Simulation summary

When Mg6 N1 Si2 (space group Fm-3m) is calculated with DFT-r2SCAN, the ΔE_hull is 128 meV per atom, the cohesive energy Ec is 2.99 eV atom⁻¹, the density of states at the Fermi energy is 0.42 per eV per atom, the unrenormalised electronic heat capacity coefficient is 8.82 mJ/(mol K²) and the density is 2.37 g/cm^3.
When Bi1 O4 P1 (space group I4_1/a) is calculated with PET-OMAD-S (machine-learned potential), the lowest optical phonon frequency at Γ (imaginary shown as negative) is 77.16 cm-1, the average linear thermal expansion coefficient at room temperature is 11.21 ×10⁻⁶ K⁻¹, the Grüneisen parameter at room temperature is 1.907, the isobaric heat capacity at room temperature is 107.10 J/(mol K) and the 298.15 K entropy is 117.60 J/(mol K). In the lab, Bi1 O4 P1 (monoclinic, P21/c) shows a standard entropy of 123 J/(mol K).
When ternesite (Ca5Si2O8(SO4)) is calculated with DFT-r2SCAN, the Cv(50 K) is 52 J/(mol K), the Cv(100 K) is 150 J/(mol K), the Cv(200 K) is 278 J/(mol K), the Cv(298 K) is 350 J/(mol K), the Cv(600 K) is 444 J/(mol K) and the Cv(1000 K) is 476 J/(mol K).
When Al2 Ca5 N8 Si2 (space group Pbcn) is calculated with DFT-r2SCAN, the Cv(50 K) is 27 J/(mol K), the Cv(100 K) is 109 J/(mol K), the Cv(200 K) is 231 J/(mol K), the Cv(298 K) is 301 J/(mol K), the Cv(600 K) is 382 J/(mol K) and the Cv(1000 K) is 408 J/(mol K).
When rock-salt TiN (space group Fm-3m) is calculated with PBEsol+DMFT, the Sommerfeld constant is 2.354 mJ/(mol K²). Experimentally, it has a Sommerfeld coefficient of 2.5 mJ/(mol K²) (low-temperature specific heat).
When Ti3ZrO (space group Pm-3m) is calculated with PBEsol+DMFT, the Sommerfeld constant is 9.975 mJ/(mol K²).
We ran DFT-r2SCAN on O1 Ti6 (space group P-31m) and found that its ΔE_hull is 12 meV per atom, its cohesive energy Ec is 5.30 eV atom⁻¹, its density of states at the Fermi energy is 0.62 per eV per atom, its unrenormalised electronic heat capacity coefficient is 10.29 mJ/(mol K²) and its density is 4.72 g/cm^3.
We ran DFT-r2SCAN on Mg2 Pd2 Zn3 (space group C2/m) and found that its ΔE_hull is 60 meV per atom, its cohesive energy Ec is 2.73 eV atom⁻¹, its density of states at the Fermi energy is 0.35 per eV per atom, its unrenormalised electronic heat capacity coefficient is 5.74 mJ/(mol K²) and its density is 6.70 g/cm^3.
When Ba1 P2 Pd3 (space group C2/m) is calculated with DFT-r2SCAN, the ΔE_hull is 45 meV per atom, the cohesive energy Ec is 4.30 eV atom⁻¹, the density of states at the Fermi energy is 0.51 per eV per atom, the unrenormalised electronic heat capacity coefficient is 7.20 mJ/(mol K²) and the density is 7.33 g/cm^3.
When Ga1 Ge2 La2 (space group C2/m) is calculated with DFT-r2SCAN, the ΔE_hull is 17 meV per atom, the cohesive energy Ec is 4.57 eV atom⁻¹, the density of states at the Fermi energy is 0.25 per eV per atom, the unrenormalised electronic heat capacity coefficient is 2.90 mJ/(mol K²) and the density is 6.47 g/cm^3.
We ran PBEsol+DMFT on InMnP (space group P4/nmm) and found that its Sommerfeld constant is 10.683 mJ/(mol K²).
We ran PBEsol+DMFT on CoNiCu (space group P3m1) and found that its Sommerfeld constant is 51.00 mJ/(mol K²).